Task: estimate the DFT-r2SCAN result for Cs2KTiF6 (Fm-3m, cubic) (under biaxial strain of -0.75% in the (111) plane) (remark: doubtful: the cells may be in different spin or electronic states, so their differences needn't come from the stated change).
Answer: density of states within about 0.2 eV of the Fermi energy 0.559 states/eV per atom and E(ε) − E(0) -8.454 meV per atom

Task: estimate the r2SCAN+U+rVV10 result for CsCu2TcBr8 (C2/m, monoclinic).
Answer: magnitude of the Cu quadrupole coupling constant 10.1 MHz, highest nuclear quadrupole resonance frequency of copper 5.75 MHz, Tc-site Vzz -1.89 ×10²¹ V/m², EFG asymmetry parameter η at the Tc site 0.82, magnitude of the Tc quadrupole coupling constant 5.88 MHz and highest nuclear quadrupole resonance frequency of technetium 0.925 MHz

Q: What does r2SCAN+rVV10 give for Pu2H2IBr3 (P3m1, trigonal)?
A: The 6d-projected electron count per Pu site in the occupied bands is 2.1, the 5f-projected electron count per Pu site in the occupied bands is 5.3, the occupied Pu 5f band center relative to the valence band maximum is -0.92 eV, the 1s-projected electron count per H site in the occupied bands is 1.0, the occupied H 1s band center relative to the valence band maximum is -3.53 eV and the 5p-projected electron count per I site in the occupied bands is 5.1.

Task: estimate the DFT-r2SCAN result for La2AuAl (P21/m, monoclinic).
Answer: L* 81, a* coordinate in CIELAB color space -3, b* coordinate in CIELAB colour space 8 and chroma C* 8